According to hybrid DFT (HSE06), Ca2NaO6Pu (P21/c, no. 14) has a calculated least direct gap of 3.40 eV.
At the hybrid DFT (HSE06) level, CsLiMgS2 (I-4m2, no. 119) shows a formation energy of -1.51 eV per atom.
At the DFT (r2SCAN) level, B1 AlN shows a density of 4.14 g/cm³, an energy above competing phases of 169 meV/atom and a cohesive energy of 5.65 eV/atom. Experiment gives AlN (P63mc) a cohesive energy of 267 kcal/mol, or 5.79 eV per atom (four-coordinate structure). Experiment gives AlN (phase not stated) a density of 3.26 g/cm³ (298 K, hexagonal).
According to r2SCAN+rVV10, AuCl5Cs2 (I4mm, no. 107) has a calculated band gap of 1.01 eV.
At the hybrid DFT (HSE06) level, Cs2HgI2F2 (I4/mmm) shows a calculated band gap of 3.13 eV.
According to DFT (r2SCAN), Al4AuPtY2 (Amm2, no. 38) has an interband ε2 (3 eV) of 13 and an interband ε2 (5 eV) of 8.9.
At the MACE-MPA-0 (machine-learned potential) level, C2SiZr (P3m1, no. 156) ((0001) plane strained biaxially by -1.5%) shows an energy relative to the unstrained cell of 3.884 meV/atom and a mean in-plane stress, positive in tension of -3.139 GPa.
At the DFT (r2SCAN) level, α′-Ga2S3 (Cc, no. 9) (remark: signs depend on the cell's orientation) shows a Pockels coefficient (r13) of 1.78 pm/V, a Pockels coefficient (r51) of 1.47 pm/V, a Pockels coefficient (r31) of 0.32 pm/V and a Pockels coefficient (r53) of -0.24 pm/V.
At the r2SCAN+rVV10 level, AlKS4Si (I-4, no. 82) (T/K = 300) shows a median speed (heat carriers along the best direction) of 1.8 km/s and a median lifetime (heat carriers along the best direction) of 1.4 ps.
At the DFT (r2SCAN) level, C3Sc4 (I-43d, no. 220) (T/K = 600) shows a lattice thermal conductivity of 5.3 W/(m K), an isotopically pure lattice thermal conductivity of 5.4 W/(m K), a lattice thermal conductivity in 100 nm grains of 4.6 W/(m K), a lattice thermal diffusivity of 1.8 mm²/s, an isochoric heat capacity of 2.91 MJ/(m³ K) and a heat capacity weighted anharmonic linewidth percent of frequency of 2.4.
According to r2SCAN+rVV10, ordered SrSe0.75S0.25 (R-3m, no. 166) (remark: without LO-TO splitting) has a highest zone-center phonon frequency of 245 cm⁻¹.
According to DFT (r2SCAN), C2MoY (Pnma, no. 62) has an elastic constant (C11) of 361 GPa, an elastic constant (C12) of 138 GPa, an elastic constant (C13) of 133 GPa, an elastic constant (C22) of 295 GPa, an elastic constant (C23) of 148 GPa and an elastic constant (C33) of 355 GPa.